First-principles data

When Hf2As in Pnma is calculated with DFT-r2SCAN, the mean interband ε2 from 800 to 2500 nm is 28.
We ran DD-RSH-CAM on a V_Te center in Mg₂TeSe in I-42d, #122 and found that its transition level above valence band (+2/0) is 2.34 eV, its transition level below conduction band (+2/0) is 1.68 eV, its transition level above valence band (0/-1) is 3.56 eV, its transition level below conduction band (0/-1) is 0.46 eV, its transition level above valence band (-1/-2) is 3.98 eV and its transition level below conduction band (-1/-2) is 0.04 eV.